First-principles data

Compound	Symmetry	Case	Method	Remark	Result
Dy2OS2	Pnma	interstitial Dy	r²SCAN with HSE06 band edges	-	0–0 transition energy for hole capture starting from charge state +2 2.12 eV; relaxation energy for hole capture in charge state +2 0.48 eV; ⟨ħω⟩ (h⁺ capture, initial q = +2) 34 meV; Huang–Rhys factor S (lower bound, hole capture, q = +2) 14.2; classical hole capture barrier from the configuration coordinate diagram (initial charge +2) 1.39 eV; emission peak energy for radiative hole capture in charge state +2 1.64 eV
ordered RbSbSe1.5S0.5	P1, triclinic	vacancy on the Se sublattice (VSe), crystallographic site 1a located at 0.93, 0.46, 0.93	r²SCAN+rVV10 with HSE06 band edges	further charges may be stable	0–0 transition energy for electron capture starting from charge state +1 1.37 eV; Franck-Condon shift d_FC for capture of an electron by a center of charge +1 0.69 eV; average phonon energy ⟨ħω⟩ for electron trapping at a defect of charge +1 16 meV; lower bound on the Huang–Rhys factor S for electron capture in charge state +1 44.5; configuration-coordinate crossing-point barrier for electron capture by the +1 charge state 0.17 eV; emission maximum assuming radiative electron capture by a center of charge +1 0.68 eV
palladium iodate	Pbca, orthorhombic	interstitial Li atom (Li_i)	r²SCAN+rVV10 with HSE06 band edges	further charges may be stable	0–0 transition energy for hole capture starting from charge state 0 2.11 eV; relaxation energy for hole capture in charge state 0 0.56 eV; ⟨ħω⟩ (h⁺ capture, initial q = 0) 71 meV; Huang–Rhys factor S (lower bound, hole capture, q = 0) 8.0; classical hole capture barrier from the configuration coordinate diagram (initial charge 0) 1.06 eV; emission peak energy for radiative hole capture in charge state 0 1.55 eV
triclinic silver dimolybdate	-	Fe incorporated on the Mo sublattice (FeMo), 2i Wyckoff site with reduced coordinates (0.33, 0.32, 0.75)	r²SCAN with HSE06 band edges	-	0–0 transition energy for hole capture starting from charge state -2 2.07 eV; relaxation energy for hole capture in charge state -2 0.72 eV; ⟨ħω⟩ (h⁺ capture, initial q = -2) 50 meV; Huang–Rhys factor S (lower bound, hole capture, q = -2) 14.4; emission peak energy for radiative hole capture in charge state -2 1.35 eV
SrNb2O6	P21/c	Nb vacancy, site 4e at 0.48 0.03 0.36	r²SCAN with HSE06 band edges	-	0–0 transition energy for hole capture starting from charge state -1 2.34 eV; relaxation energy for hole capture in charge state -1 1.53 eV; ⟨ħω⟩ (h⁺ capture, initial q = -1) 39 meV; Huang–Rhys factor S (lower bound, hole capture, q = -1) 39.3; classical hole capture barrier from the configuration coordinate diagram (initial charge -1) 0.10 eV; emission peak energy for radiative hole capture in charge state -1 0.80 eV
clinobarylite (Be2BaSi2O7)	-	vacancy on the Be sublattice (VBe)	r²SCAN with HSE06 band edges	further charges may be stable	0–0 transition energy for electron capture starting from charge state -1 5.39 eV; average phonon energy ⟨ħω⟩ for electron trapping at a defect of charge -1 76 meV; emission maximum assuming radiative electron capture by a center of charge -1 4.29 eV
LaY7O12	C2/c	interstitial O	r²SCAN with HSE06 band edges	-	0–0 transition energy for electron capture starting from charge state 0 3.56 eV
gallium monoxide	P41212, tetragonal	vacancy on the O sublattice (VO)	r²SCAN with HSE06 band edges	-	0–0 transition energy for electron capture starting from charge state +2 3.20 eV; Franck-Condon shift d_FC for capture of an electron by a center of charge +2 1.44 eV; average phonon energy ⟨ħω⟩ for electron trapping at a defect of charge +2 28 meV; lower bound on the Huang–Rhys factor S for electron capture in charge state +2 51.2; configuration-coordinate crossing-point barrier for electron capture by the +2 charge state 0.54 eV; emission maximum assuming radiative electron capture by a center of charge +2 1.76 eV
Al2InSb3	Cc, monoclinic	Sb-on-In antisite defect (SbIn)	r²SCAN+rVV10 with HSE06 band edges	further charges may be stable	0–0 transition energy for electron capture starting from charge state +1 0.87 eV; Franck-Condon shift d_FC for capture of an electron by a center of charge +1 0.12 eV; average phonon energy ⟨ħω⟩ for electron trapping at a defect of charge +1 24 meV; lower bound on the Huang–Rhys factor S for electron capture in charge state +1 4.9; configuration-coordinate crossing-point barrier for electron capture by the +1 charge state 1.18 eV; emission maximum assuming radiative electron capture by a center of charge +1 0.75 eV
cubic STO	Pm-3m, cubic	Ni incorporated on the Sr sublattice (NiSr)	HSE06	The perfect crystal gains by a distortion that a defect or a carrier set off in another calculation, so it is probably unstable at 0 K, and these numbers are for the undistorted form	0–0 transition energy for electron capture starting from charge state +1 2.20 eV; Franck-Condon shift d_FC for capture of an electron by a center of charge +1 1.91 eV
ordered Cd0.5Zn0.5Se	Cm, monoclinic	vanadium incorporated on the Zn sublattice, crystallographic site 2a located at 0.49, 0, 0.48	r²SCAN+rVV10 with HSE06 band edges	-	0–0 transition energy for hole capture starting from charge state 0 1.29 eV; relaxation energy for hole capture in charge state 0 0.37 eV; ⟨ħω⟩ (h⁺ capture, initial q = 0) 22 meV; Huang–Rhys factor S (lower bound, hole capture, q = 0) 16.8; classical hole capture barrier from the configuration coordinate diagram (initial charge 0) 0.56 eV; emission peak energy for radiative hole capture in charge state 0 0.92 eV
alpha-silicon nitride	-	Si self-interstitial (Si_i)	HSE06	-	0–0 transition energy for electron capture starting from charge state +2 3.32 eV; Franck-Condon shift d_FC for capture of an electron by a center of charge +2 0.85 eV; average phonon energy ⟨ħω⟩ for electron trapping at a defect of charge +2 73 meV; lower bound on the Huang–Rhys factor S for electron capture in charge state +2 11.6; configuration-coordinate crossing-point barrier for electron capture by the +2 charge state 1.80 eV; emission maximum assuming radiative electron capture by a center of charge +2 2.47 eV